DFT results

Calculations on chalcopyrite AlAgTe2 (temperature: 600, bands: hse06, carriers: holes, doping: 19) with derived from AMSET without the carriers' screening of phonons (r2SCAN's bands fitted to HSE06's, with spin-orbit coupling), and from the phonons' Boltzmann equation (r2SCAN+rVV10) yield a peak p-type ZT at 600 K with the lattice thermal conductivity scaled from 300 K of 0.71.
With r2SCAN, we obtain for Ce3ONS2 (C2/m) a V/N of 21.8 A^3/atom.
With r2SCAN+rVV10, we obtain for the calcium hafnium sulfide CaHf8S16 (P-3m1) an EFG tensor eigenvalue Vzz for Ca of -2.30 ×10²¹ V/m², a ηQ(Ca) of 0.00, an absolute value of the nuclear quadrupole coupling constant of calcium of 2.27 MHz and a highest-frequency Ca NQR line of 0.486 MHz.
Calculations on Ge on B's site in h-BN (P63/mmc) with r2SCAN+rVV10 with HSE06 band edges (remark: The perfect crystal gains by a distortion that a defect or a carrier set off in another calculation, so it is probably unstable at 0 K, and these numbers are for the undistorted form) yield a ZPL energy for electron capture by the +1 charge state of 2.85 eV, a lattice relaxation energy for electron capture by the +1 charge state of 0.91 eV, a mean phonon energy of the q → q − 1 electron-capture transition with q = +1 of 88 meV, a S (Huang–Rhys, lower bound) for e⁻ capture at q = +1 of 10.4 and a photoluminescence peak energy for radiative recombination of a conduction-band electron with the defect in charge state +1 of 1.94 eV.